Simulation summary

AlBN$_2$ (P3m1)
functional: GGA-PBEsol
unit cell volume (4 atoms): 32.87 Å³

Cd$_2$ZnSTe$_2$ (P3m1)
functional: Stillinger-Weber (force field)
unit cell volume: 173.3 Å³
number of formula units Z: 1

TiTaNiCu$_2$ (P4/nmm)
functional: BLYP
unit cell volume (10 atoms): 144.0 Å³

Ge$_2$BiAsTe$_5$ (P3m1)
functional: rev-vdW-DF2
unit cell volume (Z = 1): 263.3 Å³

Nb3GaSi (Cmmm)
functional: r2SCAN meta-GGA
unit cell volume (Z = 4): 326.0 Å³

PbTiN$_2$ (P$\bar{6}$m2)
functional: GGA-PBEsol
unit cell volume: 60.40 Å³
number of formula units Z: 1
volume per atom: 15.10 Å³

Zr$_2$PdN (P6$_3$/mmc)
functional: GGA-PBEsol
unit cell volume (8 atoms): 122.5 Å³

Mo3Re (R-3m)
functional: r2SCAN meta-GGA
unit cell volume (hexagonal axes): 369.8 Å³
number of formula units Z: 6

Ba$_2$HfSe$_4$ (I4/mmm)
functional: r2SCAN+rVV10
unit cell volume: 430.9 Å³
number of formula units Z: 2

Fe$_7$Pd (I4/mmm)
functional: GGA-PBEsol
unit cell volume (16 atoms): 187.8 Å³
volume per atom: 11.74 Å³

TiMnH (Pmma)
functional: r2SCAN meta-GGA
unit cell volume: 62.10 Å³
number of atoms in the cell: 6
volume per atom: 10.35 Å³

MoTaAlC (P6$_3$mc)
functional: DFT-LDA
unit cell volume (Z = 2): 107.3 Å³
volume per atom: 13.41 Å³

InTe (P$\bar{6}$m2)
functional: MACE-MPA-0+D3(BJ) (machine-learned potential)
unit cell volume: 281.9 Å³
number of atoms in the cell: 8

In$_3$Al$_2$P$_4$Sb (R3m)
functional: HSE06 hybrid DFT
unit cell volume (hexagonal axes, 30 atoms): 758.6 Å³
volume per atom: 25.29 Å³

HfS2 (Pca21)
functional: HISS+SOC
unit cell volume: 235.6 Å³
number of formula units Z: 4
volume per atom: 19.64 Å³

SrCaPd2Zn (Imm2)
functional: r2SCAN+rVV10
unit cell volume (Z = 2): 222.4 Å³
volume per atom: 22.24 Å³